First-principles data

Within DFT (r2SCAN), tetragonal SrMgZn (space group P4/nmm, #129) is found to have an energy above hull of 3 meV/atom, a cohesive energy of 1.83 eV/atom, a states at Fermi level of 0.62 per eV per atom, an unenhanced Sommerfeld coefficient of 4.38 mJ/(mol K²) and a density of 3.50 g/cm³. Within PBEsol+DMFT, monoclinic Mg3Pt6CoNi2 (space group C2/m, #12) is found to have an electronic heat capacity coefficient γ of 93.79 mJ/(mol K²). LaNiGe2 (space group Cmmm) was studied in DFT (r2SCAN), where its energy above hull equals 63 meV/atom, its cohesive energy equals 4.83 eV/atom, its states at Fermi level equals 0.46 per eV per atom, its unenhanced Sommerfeld coefficient equals 4.36 mJ/(mol K²) and its density equals 7.32 g/cm³. Within DFT (r2SCAN), tetragonal chromium dihydride (CrH2) (space group I4/mmm, #139) is found to have an energy above hull of 0.0 meV/atom, a cohesive energy of 2.72 eV/atom, a states at Fermi level of 0.18 per eV per atom, an unenhanced Sommerfeld coefficient of 1.29 mJ/(mol K²) and a density of 4.45 g/cm³. Within DFT (r2SCAN), pyrite-type ZnSe2 (space group Pa-3) is found to have a vibrational entropy (50 K) of 15.6 J/(mol K), a vibrational entropy (100 K) of 45.3 J/(mol K), a vibrational entropy (200 K) of 88.8 J/(mol K), a vibrational entropy (298 K) of 117.0 J/(mol K), a vibrational entropy (600 K) of 168.3 J/(mol K) and a vibrational entropy (1000 K) of 206.1 J/(mol K). monoclinic Nb5W5Mo2 (space group C2/m, #12) was studied in DFT (r2SCAN), where its energy above hull equals 11 meV/atom, its cohesive energy equals 7.01 eV/atom, its states at Fermi level equals 0.49 per eV per atom, its unenhanced Sommerfeld coefficient equals 13.9 mJ/(mol K²), its density equals 13.14 g/cm³ and its formation energy with spin-orbit coupling equals -0.064 eV/atom. Within PBEsol+DMFT, cubic cobalt (Co) (space group Pm-3n, #223) is found to have an electronic heat capacity coefficient γ of 22.11 mJ/(mol K²). Measurements on Co (P63/mmc) find a Sommerfeld coefficient of 4.73 mJ/(mol K²) (low-temperature specific heat). Within r²SCAN+rVV10, rhombohedral BaCaRhGa (space group R3m, #160) is found to have an energy above hull of 81 meV/atom, a cohesive energy of 3.80 eV/atom, a states at Fermi level of 0.68 per eV per atom, an unenhanced Sommerfeld coefficient of 6.44 mJ/(mol K²) and a density of 4.54 g/cm³. Within DFT (r2SCAN), hexagonal Ba2Ag6Ga3 (space group P-62m, #189) is found to have an energy above hull of 91 meV/atom, a cohesive energy of 2.91 eV/atom, a states at Fermi level of 0.65 per eV per atom, an unenhanced Sommerfeld coefficient of 16.8 mJ/(mol K²) and a density of 7.20 g/cm³. Within PBEsol+DMFT, tetragonal Ta3VW4(110) (space group P4/mmm, #123) (d_slab = 4.5 Å) is found to have an electronic heat capacity coefficient γ of 22.000 mJ/(mol K²). Within DFT (r2SCAN), orthorhombic CaPdGa4 (space group Pmma, #51) is found to have an energy above hull of 95 meV/atom, a cohesive energy of 3.39 eV/atom, a states at Fermi level of 0.34 per eV per atom, an unenhanced Sommerfeld coefficient of 4.80 mJ/(mol K²) and a density of 6.33 g/cm³. tetragonal MgCdGe2As4 (space group I-4, #82) was studied in r²SCAN+rVV10, where its isochoric heat capacity (50 K) equals 60.8 J/(mol K), its isochoric heat capacity (100 K) equals 120.0 J/(mol K), its isochoric heat capacity (200 K) equals 171.2 J/(mol K), its isochoric heat capacity (298 K) equals 185.6 J/(mol K), its isochoric heat capacity (600 K) equals 196.0 J/(mol K) and its isochoric heat capacity (1000 K) equals 198.4 J/(mol K). Sc2SeO6 (space group P321) was studied in DFT (r2SCAN), where its vibrational entropy (50 K) equals 5.4 J/(mol K), its vibrational entropy (100 K) equals 26.1 J/(mol K), its vibrational entropy (200 K) equals 83.7 J/(mol K), its vibrational entropy (298 K) equals 139.5 J/(mol K), its vibrational entropy (600 K) equals 269.1 J/(mol K) and its vibrational entropy (1000 K) equals 377.1 J/(mol K). tetragonal MgCu4P3 (space group P4/mmm, #123) was studied in DFT (r2SCAN), where its energy above hull equals 77 meV/atom, its cohesive energy equals 3.63 eV/atom, its states at Fermi level equals 0.20 per eV per atom, its unenhanced Sommerfeld coefficient equals 3.84 mJ/(mol K²) and its density equals 5.47 g/cm³. monoclinic Na3HgF7 (space group Cm, #8) was studied in r²SCAN, harmonic, where its vibrational entropy at 298 K by r2SCAN equals 324 J/(mol K), its highest phonon at Γ without the LO shift by r2SCAN equals 435 cm⁻¹, its lowest optical phonon at Γ (negative if imaginary) by r2SCAN equals 72 cm⁻¹, its mean phonon frequency by r2SCAN equals 213 cm⁻¹, its zero-point energy by r2SCAN equals 39.5 meV per atom and its top of the phonon spectrum by r2SCAN equals 461 cm⁻¹. Within DFT (r2SCAN), trigonal Ir2PdZn6 (space group P-31m, #162) is found to have an energy above hull of 82 meV/atom, a cohesive energy of 3.30 eV/atom, a states at Fermi level of 0.26 per eV per atom, an unenhanced Sommerfeld coefficient of 5.49 mJ/(mol K²), a density of 11.92 g/cm³ and a formation energy with spin-orbit coupling of -0.270 eV/atom. Within DFT (r2SCAN), Ti2Nb8Rh (space group C2/m) is found to have an energy above hull of 105 meV/atom, a cohesive energy of 6.10 eV/atom, a states at Fermi level of 1.30 per eV per atom, an unenhanced Sommerfeld coefficient of 33.5 mJ/(mol K²) and a density of 8.20 g/cm³. 1T''-vanadium ditelluride (VTe2) was studied in PBEsol+DMFT, where its electronic heat capacity coefficient γ equals 9.456 mJ/(mol K²). tetragonal Ti2IrPt (space group P4/mmm, #123) was studied in DFT (r2SCAN), where its energy above hull equals 34 meV/atom, its cohesive energy equals 6.49 eV/atom, its states at Fermi level equals 0.67 per eV per atom, its unenhanced Sommerfeld coefficient equals 6.36 mJ/(mol K²), its density equals 13.27 g/cm³ and its formation energy with spin-orbit coupling equals -0.939 eV/atom. Within PBEsol, harmonic, ε-tantalum nitride (TaN) (space group P-62m, #189) is found to have a ratio of the lowest phonon gap's upper edge to its lower (1 if there is no gap) by PBEsol of 2.18, a zero-point energy by PBEsol of 74.6 meV per atom and a vibrational entropy at 298 K by PBEsol of 36.0 J/(mol K). Measurements on TaN (phase not stated) find a standard entropy of 41.8 J/(mol K) (single crystal, 298 K). Within DFT (r2SCAN), tetragonal Sc4MgZn5 (space group P4/mmm, #123) is found to have an energy above hull of 31 meV/atom, a cohesive energy of 2.86 eV/atom, a states at Fermi level of 0.65 per eV per atom, an unenhanced Sommerfeld coefficient of 15.4 mJ/(mol K²) and a density of 4.83 g/cm³. Within DFT (r2SCAN), rhombohedral La3Rh7Au2 (space group R-3m, #166) is found to have an energy above hull of 0.0 meV/atom, a cohesive energy of 5.34 eV/atom, a states at Fermi level of 0.61 per eV per atom, an unenhanced Sommerfeld coefficient of 17.4 mJ/(mol K²), a density of 11.34 g/cm³ and a formation energy with spin-orbit coupling of -0.616 eV/atom. Within DFT (r2SCAN), cubic LiCeNi4 (space group F-43m, #216) is found to have an energy above hull of 0.0 meV/atom, a cohesive energy of 4.30 eV/atom, a states at Fermi level of 1.26 per eV per atom, an unenhanced Sommerfeld coefficient of 17.82 mJ/(mol K²) and a density of 7.81 g/cm³. rhombohedral Ba3Y2O6 (space group R-3c, #167) was studied in r²SCAN, quasi-harmonic to first order, at constant pressure, with the electrons' part, if any, where its heat capacity at constant pressure at 300 K by r2SCAN equals 245 J/(mol K).